DFT results

Within CHGNet 0.3.0 (machine-learned potential), BaVRuO6 (space group No. 149) (remark: not the ground state) is found to have a conventional cell volume of 133.7 Å³, a number of atoms in the cell of 9 and a volume per atom of 14.85 Å³.
Within HISS+SOC, ZnInAlTe4 (space group No. 82) is found to have a unit cell volume (Z = 2) of 454.0 Å³.
Zr3MoC2N2 (space group No. 8) was studied in SevenNet-l3i5 (machine-learned potential), where its unit-cell volume (16 atoms) equals 194.9 Å³.
Within r2SCAN+U, NaCaCeBr6 (space group No. 163) is found to have a volume of the conventional unit cell (18 atoms) of 618.7 Å³ and a volume per atom of 34.37 Å³.
AlGa (space group No. 123) was studied in PET-OMat-S (machine-learned potential), where its unit cell volume equals 35.21 Å³, its number of atoms in the cell equals 2 and its volume per atom equals 17.61 Å³.
Within PBEsol, Cd3Hg3Se2Te4 (space group No. 21) is found to have a unit-cell volume of 775.4 Å³ and a number of atoms in the cell of 24.
Within PBE, NaLi2CuMoSe4 (space group No. 111) (remark: not the ground state) is found to have a unit cell volume (9 atoms) of 231.6 Å³.
Within PET-OMAD-S (machine-learned potential), Ca3Si5 (space group P-62m) is found to have a volume of the conventional unit cell (8 atoms) of 170.3 Å³.
Within PBE0, Al5P2As2Sb (space group R3m) is found to have a cell volume (hexagonal axes) of 691.9 Å³ and a number of formula units Z of 3.
Within PBE+D3(BJ), ZnCu3O4 (space group No. 99) is found to have a volume of the unit cell (8 atoms) of 94.01 Å³ and a volume per atom of 11.75 Å³.
Within PBEsol, NaCaLuH6 (space group No. 174) is found to have a unit-cell volume of 94.57 Å³ and a number of atoms in the cell of 9.
RbAlS2 (space group No. 40) was studied in HSE06, where its volume of the unit cell (Z = 4) equals 518.8 Å³.
fcc calcium was studied in MEAM (force field), where its conventional cell volume (4 atoms) equals 173.8 Å³.
Mg2PbZnSe4 (space group No. 6) was studied in PBEsol, where its cell volume V equals 212.7 Å³, its number of atoms in the cell equals 8 and its volume per atom equals 26.59 Å³.
NaAgTe (space group No. 129) was studied in BEEF-vdW, where its conventional cell volume (Z = 2) equals 160.1 Å³ and its volume per atom equals 26.68 Å³.
Within GFN1-xTB (tight binding), Ga3AlP4 (space group No. 215) is found to have a unit-cell volume of 177.7 Å³ and a number of formula units Z of 1.